First-principles data

- Al₂LuYO₆ (I4̄2m, #121): r²SCAN unit cell volume 198.4 Å³, number of atoms in the cell 20
- Ga₂InN₃ (I4̄m2, #119): PBE unit cell volume 159.9 Å³, number of formula units Z 2
- VTi₂C₃ (I4/mmm, #139): LDA unit cell volume 111.3 Å³, number of atoms in the cell 12
- zinc-blende AlP: r²SCAN volume of the conventional unit cell 163.9 Å³, number of formula units Z 4
- ZnNH (Cc): r²SCAN unit cell volume 124.9 Å³, number of formula units Z 4
- BaCa3Se4 (P4/mmm): HSE06 unit cell volume 233.6 Å³, number of formula units Z 1, volume per atom 29.20 Å³
- HgCd₂STe₂ (Imm2, #44): rev-vdW-DF2 unit cell volume 393.2 Å³, number of atoms in the cell 12
- K₂RbF₃ (Immm, #71): r²SCAN cell volume V (12 atoms) 251.0 Å³
- In₂B₂PSb₃ (P3m1, #156): PBEsol conventional cell volume (Z = 1) 185.9 Å³
- phenakite-type BeLi₂F₄: r²SCAN cell volume V (hexagonal axes, 126 atoms) 1354 Å³
- Co₃V₅Y (Pmm2, #25): r²SCAN unit cell volume (72 atoms) 1020 Å³
- Pt₂Pd₄Fe₂V (C2/m, #12): r²SCAN (remark: doubtful) conventional cell volume 257.6 Å³, number of atoms in the cell 18, volume per atom 14.31 Å³
- CuDyOSe (P4/nmm, #129): PBEsol (remark: not the ground state) volume of the unit cell (Z = 2) 126.4 Å³
- C54 TiGe₂ (Fddd, #70): PET-MAD-S 1.6 (machine-learned potential) cell volume 382.4 Å³, number of atoms in the cell 24, volume per atom 15.93 Å³
- Ta₂Hf₃C₃N₂ (I4/mmm, #139): SevenNet-0 (machine-learned potential) unit cell volume 233.7 Å³, number of atoms in the cell 20
- ZnIr₄Ca₂Ge₃ (P4̄m2, #115): HSE06 volume of the conventional unit cell 178.2 Å³, number of atoms in the cell 10
- C₁₄H₁₅NO₅S (Cc, #9): r2SCAN+rVV10 volume of the conventional unit cell (Z = 4) 1279 Å³, volume per atom 8.880 Å³
- D022 Al₃Ta: MACE-MPA-0 (a learned potential that was trained on PBE), at its own relaxed structure and not DFT's cell volume V 122.3 Å³, number of atoms in the cell 8
- AlMo (Fd3̄m, #227): HSE06 unit-cell volume (Z = 8) 235.6 Å³, volume per atom 14.72 Å³
- rock-salt GeSe: PBEsol conventional cell volume (8 atoms) 172.1 Å³
- In4S3 (R-3m): HSE06 cell volume (hexagonal axes, 21 atoms) 508.3 Å³
- Ag₂TaTi (P2/m, #10): EAM (force field) unit cell volume (4 atoms) 70.71 Å³
- In₂Ag₂GeSe₆ (Cc, #9): vdW-DF-cx unit cell volume 1128 Å³, number of atoms in the cell 44
- Zr4InSiC2 (P-6m2): PBEsol cell volume 134.8 Å³, number of formula units Z 1, volume per atom 16.85 Å³
- face-centered cubic Rn: rVV10 unit cell volume (4 atoms) 236.1 Å³, volume per atom 59.03 Å³
- Be₅K₂H₁₂ (P1, #1): r²SCAN unit cell volume (Z = 1) 205.4 Å³, volume per atom 10.81 Å³
- Sc₃In₄GaBAl₃N₁₂ (P3, #143): PBEsol volume of the conventional unit cell 299.8 Å³, number of atoms in the cell 24
- Ni₈CoFe₂Mn (P4/mmm, #123): PBE volume of the conventional unit cell (Z = 1) 134.2 Å³
- K2MgNi4Ge3 (I4/mmm): PBE unit cell volume 393.8 Å³, number of formula units Z 2, volume per atom 19.69 Å³
- RhRbS₂ (P3̄m1, #164): r²SCAN unit-cell volume (4 atoms) 85.43 Å³, volume per atom 21.36 Å³
- Cd₅Li₆ (Ibam, #72): PBEsol unit cell volume 803.0 Å³, number of formula units Z 4
- CaGeS₂O₈ (R3̄m, #166): PBEsol cell volume (hexagonal axes, 36 atoms) 436.4 Å³, volume per atom 12.12 Å³